First-principles data

PbSnV2O8 [C2/m] / DFT-r2SCAN / electron density of states mass 7.7 m_e / effective density of conduction states at 300 K 5.3e+20 per cm³ / distance to the next conduction band 0.25 eV / hole mass 1.8 m_e / hole density of states mass 8.0 m_e / effective density of valence states at 300 K 5.7e+20 per cm³
Ca7Pb3O2(010) surface [Cmmm] / DFT-r2SCAN (remark: on (010), N next to Ca, H to Ca and Pb) / barrier to splitting adsorbed NH3 in r2SCAN 1.50 eV / barrier to splitting gaseous NH3 in r2SCAN 0.66 eV / transition-state energy for splitting NH3 in r2SCAN 0.665 eV
HgMnBr4 [R-3m] / r2SCAN+SOC / magnetic anisotropy constant -0.078 MJ/m³ / magnetic anisotropy energy -0.082 meV per magnetic atom / spin magnetisation 0.34 T
C6H4IN3 [P21/c] / r2SCAN+rVV10 / distance to the next valence band 0.00 eV
SrMgNi4Sn2 [R-3m] / SevenNet-l3i5 (machine-learned potential) / formation energy -0.28 eV per atom
LaPd5Si2 [Immm] / DFT-r2SCAN / field gradient Vzz (La) -5.60 ×10²¹ V/m² / field gradient's asymmetry (La) 0.35 / quadrupole coupling size (La) 27.9 MHz / highest NQR line (La) 5.91 MHz / field gradient Vzz (Si) 2.98 ×10²¹ V/m² / field gradient's asymmetry (Si) 0.25
ScZr2Cu3 [Cmmm] / DFT-r2SCAN / formation energy -0.16 eV per atom
CsLi2SbI6 [R-3] / DFT-HSE06 / calculated least direct gap 3.32 eV / calculated band gap with spin-orbit coupling 2.91 eV / calculated least direct gap with spin-orbit coupling 3.00 eV